First-principles data

formula; space group; system; functional; remark; result
CeCo4B4-type YRh4B4; -; -; r²SCAN; -; "a-axis thermal pressure coefficient at room temperature 6.0 MPa/K; thermal pressure slope ∂Pth/∂T along b at room temperature 6.0 MPa/K; c-axis thermal pressure coefficient at room temperature 5.1 MPa/K"
Rb1 S2 Y1; P63/mmc; (10-10) plane strained biaxially by +1.5%; HSE06; -; lowest optical phonon frequency at Γ (imaginary shown as negative) 41.91 1/cm
Li3Sr2TaN4; Pnnm; -; r²SCAN; -; "square root of the a-axis mean-square displacement of Ta at 298 K 0.059 angstrom; root-mean-square displacement of tantalum atoms along b at 298 K 0.061 angstrom; rms thermal displacement of Ta atoms parallel to c at 298 K 0.061 angstrom; square root of the a-axis mean-square displacement of N at 298 K 0.082 angstrom; root-mean-square displacement of nitrogen atoms along b at 298 K 0.092 angstrom; rms thermal displacement of N atoms parallel to c at 298 K 0.092 angstrom"
Ba2 N2 O11 Ti6; Cm; -; r²SCAN; signs depend on the cell's orientation; "EO coefficient r13 5.18 pm/V; EO coefficient r33 4.09 pm/V; EO coefficient r62 -2.66 pm/V; EO coefficient r51 1.79 pm/V; EO coefficient r53 -1.62 pm/V; EO coefficient r11 0.92 pm/V"
RbGeIO6; P312; -; the Bethe-Salpeter equation for an X-ray absorption spectrum (on r2SCAN's bands); -; BSE absorption cross-section at the first O K-edge peak 2.33 Mb
PoCl6F2; P-1; -; r2SCAN+rVV10; -; "energy above the hull (EAH) 116 meV/atom; energy of cohesion 2.24 eV/atom; mass density 3.50 g cm⁻³; energy of formation including the spin-orbit interaction -0.825 eV/atom"
UAs2S6; P42/m; -; r2SCAN+rVV10; -; "average Bader volume of U 17.0 Å³; average Bader volume of As 21.6 Å³; average Bader volume of S 28.4 Å³"
CsCuS; Cmcm; -; r2SCAN+rVV10; -; "m*_DOS (electrons) 0.52 m0; effective conduction band density of states (300 K) 9.4e+18 per cm³; gap to the next-higher conduction band 0.41 eV; mh* 0.70 m0; mh* (DOS) 2.3 m0; 300 K effective density of valence-band states NV 8.8e+19 per cm³"
La1 Mg8 Zn4; I4/mmm; -; r²SCAN; metallic, and in good metals electrons carry most of the heat; "electronic thermal conductivity from the Wiedemann–Franz law at room temperature 51 W/(m·K); Pugh's ductility index (B/G) 1.29; vl 5.29 km/s; transverse sound velocity 3.27 km/s; average acoustic velocity 3.61 km/s; TD 393 K; κL,min 0.88 W/(m·K)"
Li1 Pb1 Rb1 Se2; C2/m; -; r2SCAN+rVV10; -; "energy above the hull (EAH) 42 meV/atom; energy of cohesion 3.25 eV/atom; mass density 4.84 g cm⁻³; energy of formation including the spin-orbit interaction -1.032 eV/atom"
bixbyite lutetia; -; neutral Lu monovacancy, lattice site 24d, (x, y, z) = (0.28, 0, 0.25), μ_Lu at the Lu-rich limit; r²SCAN; -; "unrelaxed defect formation energy 15.30 eV; net magnetic moment change Δμ 1 Bohr magnetons"
In1 N3 Sc2; Immm; under an applied pressure of 5 GPa; BEEF-vdW; -; lowest optical phonon frequency at Γ (imaginary shown as negative) 136.9 1/cm
Au1 Cs1 Se2; P4/mbm; -; r2SCAN+rVV10; -; "in-plane electron effective mass m*ab 1.8 m0; me*[001] 0.26 m0"
Sn/CdZnTe2(001); -; -; r²SCAN; -; interface energy per unit area 0.403 J m-2
I4/m Ti5Te4(100)/Fm-3m PbTe(110) stack; -; -; r2SCAN+rVV10; -; "smallest cross-interface atomic separation 2.76 angstrom; interface dipole Δ -0.443 eV"
TiAg; P4/mmm; -; EAM (force field); without LO-TO splitting; ω_max(Γ) 230 1/cm